GaSbI in C2/m was studied in r2SCAN+rVV10, where its smallest gallium–gallium separation d_min equals 2.43 Å, its Ga–Sb nearest-neighbor distance equals 2.66 Å and its Ga–I nearest-neighbor distance equals 2.76 Å. Within r²SCAN, Mg2TaNi3Bi3 in Cc is found to have a conduction-band effective mass at 13° from the c axis of 0.50 m₀, an effective mass of conduction electrons along a direction inclined 13° to the reciprocal lattice vector a* of 0.93 m₀ and a b-axis electron effective mass of 0.98 m₀. Within HSE06 + SOC, conduction electrons in RbLiS in P4/nmm is found to have a maximum S²σ/τ at 300 K of 2.4 ×10¹⁰ W/(m K² s), a maximum S²σ/τ at 600 K of 6.5 ×10¹⁰ W/(m K² s) and a maximum S²σ/τ at 900 K of 12 ×10¹⁰ W/(m K² s). Within r²SCAN, Li₃Be₂ZnAs₃ in P3m1 is found to have a ρ_calc of 3.96 g cm⁻³, an energy relative to the most stable decomposition products of 57 meV/atom and an E_coh per atom of 3.03 eV per atom. Within r2SCAN+rVV10 with HSE06 band edges, a V_S center in Ge₂P₂S₆ in Pc (Wyckoff site 2a, x = 0.97, y = 0.23, z = 0.55) (remark: further charges may be stable) is found to have a no. of unpaired e⁻ (charge +2) of 0.00, a no. of unpaired e⁻ (charge +1) of 1, a no. of unpaired e⁻ (charge 0) of 0.00, a no. of unpaired e⁻ (charge -1) of 1 and a no. of unpaired e⁻ (charge -2) of 0.00. Within r2SCAN+SOC, AuCu₂SbS₄ in I-42m ([001] axis strained by +2%, remaining dimensions unchanged) is found to have a mean density of states in a window of roughly ±0.2 eV centred on EF of 0.119 states/eV per atom. Cl diffusing interstitially in tetragonal SnO in P4/nmm (q = +1) was studied in r²SCAN, where its 2D migration barrier in the (0 0 1) plane equals 1.03 eV and its upper limit on E_mig for 3D diffusion equals 2.76 eV. Mg₅Rh₂ in Ibam was studied in r²SCAN, where its N(EF) equals 0.37 per eV per atom.